First-principles data

At the r2SCAN+rVV10 level, ZnBeTe2 (space group P-4m2) shows a bulk modulus B of 57 GPa.
At the r2SCAN meta-GGA level, RbKCaH4 (space group I4mm) shows an E_f of -0.43 eV per atom.